Calculated properties

NbZn2Ga in P4/mmm
functional: r²SCAN
number of electrons in occupied 4d states per Nb atom: 5.0
occupied Nb 4d band center relative to the Fermi level: -2.44 eV
number of electrons in occupied 3d states per Zn atom: 9.9
occupied Zn 3d band center relative to the Fermi level: -7.76 eV
number of electrons in occupied 4s states per Ga atom: 1.3
occupied Ga 4s band center relative to the Fermi level: -7.38 eV

B2AsP in I-42d
functional: HSE06+D3
average volume per atom: 12 A^3/atom

film of NaCl(110) on cubic CdSe(110), fit 2
functional: r2SCAN+rVV10
work of separation W_sep: 0.261 J m⁻²
minimum distance across the interface d_min: 2.71 angstrom
interface dipole Δ: -0.639 eV

Sr2Pt3GeSi4 in P-4m2
functional: r²SCAN
volume-specific absorption cross-section σ_abs/V of a small sphere in H₂O (400–700 nm): 23 μm²/μm³
volume-specific absorption cross-section σ_abs/V of a small sphere in H₂O (700–1350 nm): 5.3 μm²/μm³

Hf2TaMn9 in R-3m
functional: r²SCAN
average volume per atom: 15 A^3/atom

Zr3Mg2 in R-3m, at the lattice parameters of Ti3Mg2
functional: PBEsol+SOC
DOS near EF (about ±0.2 eV): 1.116 states/eV per atom

MgCu3Al9 in C2/m
functional: r²SCAN
ħω_p: 5.66 eV
rms band velocity at the Fermi level: 7.55 ×10⁵ m/s
product of electrical resistivity ρ and carrier mean free path λ: 12.5 ×10⁻¹⁶ Ω m²
lowest Drude plasma frequency: 4.96 eV
maximum plasma frequency: 6.09 eV
product of resistivity and electron mean free path along the most favourable axis: 11.2 ×10⁻¹⁶ Ω m²

Ta2S5 in C2/c
functional: AM05
theoretical E_gap: 0.3 eV

M-type hexaferrite BaFe12O19
functional: r2SCAN+U
linear pressure coefficient of Eg: -17.4 meV/GPa
theoretical volumetric deformation potential of the energy gap: 3.14 eV
fractional change in magnetic moment per fractional change in volume: 0.10
bulk modulus: 181 GPa

Hf2Rh in I4/mmm
functional: r²SCAN
bulk elastic modulus: 157 GPa

olivine magnesium orthosilicate, magnesium interstitial (Mg_i)
functional: r2SCAN with HSE06 band edges
remark: further charges may be stable
zero-phonon line for hole capture in charge state +1: 5.74 eV
average phonon energy for hole capture in charge state +1: 68 meV
emission peak energy for radiative hole capture in charge state +1: 4.61 eV

Sr3Ag2Au9 in Immm
functional: r²SCAN
CIELAB lightness: 80
CIELAB a*: 3
CIE 1976 b* coordinate: 11
metric chroma C*ab: 12

LaYMn2Si2C in Cm
functional: r²SCAN
Weiss constant θ: -1100 K
magnon bandwidth: 192 meV

C14H12F2N2O3 in P-1
functional: r2SCAN+rVV10
me* at 8° from [1−1−1]: 14 m0
me* at 18° from [01−1]: 31 m0

Sc6SbP2Se3 in C2/m
functional: r²SCAN
avg. Bader vol. (Sc): 11.3 Å³
avg. Bader vol. (Sb): 34.3 Å³
avg. Bader vol. (P): 28.4 Å³
avg. Bader vol. (Se): 30.1 Å³

Mg3SnP2Se2 in Pnma
functional: r2SCAN+rVV10
total magnetic moment per atom: 0.0 μB/atom

Pt4S3Se5, In substituting for Pt (site 3 of 4) in a sheet, 1 in 12
functional: GGA-PBEsol
remark: doubtful
work function: 5.6 eV

Ti2V5W2HgCd4 in P4/mmm, no spin
functional: r²SCAN
calculated density: 9.51 g/cm^3
cohesion energy: 3.82 eV atom⁻¹
N(EF): 0.766 per eV per atom

LaPS4 in I4_1/acd, zirconium-for-lanthanum substitution (Zr_La), Wyckoff position 8a (0, 0.25, 0.38)
functional: HSE
(1+/0) level relative to the valence band maximum: 2.40 eV
(1+/0) level's depth below the conduction band minimum: 1.13 eV
(0/1-) level relative to the valence band maximum: 2.85 eV
(0/1-) level's depth below the conduction band minimum: 0.68 eV
(1-/3-) level relative to the valence band maximum: 3.27 eV
(1-/3-) level's depth below the conduction band minimum: 0.26 eV

Hf2CrPd in P4/mmm
functional: r²SCAN
magnitude of the Hf spin magnetic moment with spin-orbit coupling: 0.20 Bohr magnetons
magnitude of the Cr spin magnetic moment with spin-orbit coupling: 1.72 Bohr magnetons
total spin mag. moment incl. SO coupling: 1.08 μB per formula unit

C3H3N7O3 in P-1
functional: r2SCAN+rVV10
elastic tensor component C45: 1.5 GPa
elastic tensor component C46: -0.4 GPa
elastic tensor component C56: -3.9 GPa

Cu4Au4Ga in I4/mmm
functional: r²SCAN
CIELAB lightness: 85
CIELAB a*: 6
CIE 1976 b* coordinate: 10
metric chroma C*ab: 12

TbSb2O4Cl in P4/mmm
functional: r²SCAN
electron effective mass in the ab plane: 0.27 m0
electron effective mass along c: 0.38 m0

Ir4PtIn5 in P4/mmm
functional: r²SCAN
CIELAB lightness: 74
CIELAB a*: 3
CIE 1976 b* coordinate: 4
metric chroma C*ab: 5

RbBaAgVSe4 in I-4
functional: HSE
total magnetic moment per atom: 0.1 μB/atom

Ti2CuZnGe2 in Pmn21, (120) surface
functional: r²SCAN
work function: 4.5 eV

V3W4Mo in P4/mmm
functional: r²SCAN
V 3d partial density of states at the Fermi level per eV per V atom: 0.56
W 5d partial density of states at the Fermi level per eV per W atom: 0.36
Mo 4d partial density of states at the Fermi level per eV per Mo atom: 0.27

Sr2H4SeS3 in Cm
functional: TASK
remark: doubtful
hole effective mass mh* harmonically averaged over directions: 1.133 m0

Li2FeBr4 in Cmmm
functional: r2SCAN+U
per-axis rms displacement of Li atoms from equilibrium at 298 K: 0.192 angstrom
per-axis rms displacement of Fe atoms from equilibrium at 298 K: 0.126 angstrom
per-axis rms displacement of Br atoms from equilibrium at 298 K: 0.128 angstrom

Sb5O7I in P-62c
functional: r2SCAN+rVV10
ΔE_hull: 11 meV/atom
cohesion energy: 4.06 eV atom⁻¹
calculated density: 5.62 g/cm^3
SOC-corrected formation energy: -1.325 eV atom⁻¹
measured: Sb5O7I (phase not stated): density = 5.55 g/cm³

Ir(001) on C(110) (diamond structure)
functional: r2SCAN+rVV10
remark: this method failed its lab check
work of separation W_sep: 5.43 J m⁻²
effective work of adhesion min(W_sep, 2γ_metal): 5.43 J m⁻²
equilibrium contact angle: 58 °

LiSrBO3 in P2_1/c, based on the r2SCAN crystal structure
functional: evGW0
theoretical E_gap: 7.9 eV
measured: LiSrBO3 (P21/c): optical gap = 5.81 eV (powder, sol-gel phosphor host, Gd-doped samples studied, diffuse reflectance)